Simulation summary

Y₂TeS₂ (#164) by r2SCAN+rVV10 shifted to the HSE06 gap -> calculated energy difference ΔE (absorption onset minus band gap) 0.57 eV, photon energy hν at the 10 per micron onset of direct absorption 3.36 eV, α_direct at λ = 589 nm 0.00 per μm, η_max of an ideal 0.5 μm thick solar cell (direct transitions only) 3.9 %
Ba₃SrIrO₆ (#167) by r2SCAN meta-GGA -> pressure coefficient of the band gap dE_g/dP -9.1 meV/GPa, calculated V(dE_g/dV) 0.89 eV, calculated logarithmic volume derivative of the minimum direct bandgap 0.89 eV, logarithmic volume derivative of the magnetic moment 0.08, bulk modulus −V(∂P/∂V) 97.6 GPa
CsK₂TlBr₆ (#146) by r2SCAN+rVV10 -> Cs 5p orbital occupancy per atom 6.0, occupied Cs 5p band center relative to the valence band maximum -6.43 eV, K 3p orbital occupancy per atom 6.0, occupied K 3p band center relative to the valence band maximum -11.62 eV, Tl 6s orbital occupancy per atom 1.1, occupied Tl 6s band center relative to the valence band maximum -5.02 eV
Ga2AlPSb2 (I-4m2) by DFT (PBEsol) (remark: without LO-TO splitting) -> highest optical phonon frequency at Γ 292 1/cm
covellite copper(II) sulfide (#194) by r2SCAN meta-GGA -> volumetric mass density 4.73 g/cm³, energy above the convex hull of competing phases 8 meV/atom, E_coh per atom 3.71 eV atom⁻¹, N(EF) 0.28 per eV per atom [experiment: density = 4.76 g/cm³, cohesive energy = 670.2 kJ/mol (standard enthalpy of atomisation at 298 K)]
La₃Y₇ (#12) by r2SCAN meta-GGA -> total magnetic moment per atom 0.00 Bohr magnetons per atom
Cu₆GeMoS₈ (#186), absolute temperature 600 K by r2SCAN meta-GGA -> phonon frequency below which 50% of the heat is carried for a grain size of 100 nm 43 1/cm, phonon frequency below which 90% of the heat is carried for a grain size of 100 nm 64 1/cm
Sc₃Ru₃GaGe₂ (#189), Ru-99 Moessbauer spectrometry by r2SCAN meta-GGA -> Ru isomer shift δ (vs. Ru metal) -0.38 mm/s, quadrupolar coupling constant at the Ru nucleus 0.51 mm/s, principal component of the electric field gradient at the ruthenium site 6.54 ×10²¹ V/m², ruthenium electric field gradient (EFG) asymmetry parameter 0.00